Simulation summary

Task: estimate the hybrid DFT (HSE06) result for the As_Se defect in Sr2Mn2OSe2F2 in #139 (1 in 8) (remark: doubtful).
Answer: total spin magnetic moment of the cell 0.000 μ_B and largest single-site spin moment (m_max) 4.430 μ_B

Q: What does DFT (LDA) give for the Sn_Nb defect in NbPO5 (niobyl phosphate) in #129 (1 in 4)?
A: The total spin magnetic moment of the cell is 0.976 μ_B and the largest single-site spin moment (m_max) is 0.370 μ_B.

Task: estimate the EV93 result for the Sb_Zn defect in Sr2ZnO2I2 in #12 (1 in 6).
Answer: total spin magnetic moment of the cell 1.009 μ_B and largest single-site spin moment (m_max) 0.283 μ_B

Task: estimate the optB88-vdW result for the Se_P defect (site 1 of 2) in Al4P2AsSb in #82 (1 in 8) (remark: doubtful).
Answer: total spin magnetic moment of the cell 0.038 μ_B and largest single-site spin moment (m_max) 0.002 μ_B

Q: What does rVV10 give for a neutral Hg vacancy (site 2 of 2) in Hg3ZrSe2Cl6 in P21/c (24-atom cell)?
A: The total spin magnetic moment of the cell is 2 μ_B and the largest single-site spin moment (m_max) is 0.540 μ_B.

Task: estimate the DFT-PBEsol result for the Hg_In defect (site 1 of 2) in MgIn2Se4 (magnesium indium selenide) in #82 (1 in 10) (remark: doubtful).
Answer: total spin magnetic moment of the cell 0.482 μ_B and largest single-site spin moment (m_max) 0.049 μ_B

Q: What does DFT (r2SCAN) give for the In_Ti defect in CaTiGeO5 in #15 (1 in 4)?
A: The total spin magnetic moment of the cell is 1 μ_B and the largest single-site spin moment (m_max) is 0.283 μ_B.

Task: estimate the AM05 result for the Si_Ga defect (site 3 of 3) in ordered Ga0.875Al0.125As in #146 (1 in 14) (remark: doubtful).
Answer: total spin magnetic moment of the cell 0.482 μ_B and largest single-site spin moment (m_max) 0.032 μ_B